When HfTi3C2Se2 (P3m1) is calculated with r²SCAN, the bulk modulus K is 168 GPa.
We ran r²SCAN on Nb2Te3 (P2_1/m) and found that its bulk modulus K is 43 GPa.
When Y5GaAl2 (I4/mcm) is calculated with r²SCAN, the bulk modulus K is 56 GPa.
We ran r²SCAN on Co3Sn2 (R-3m) and found that its bulk modulus K is 112 GPa.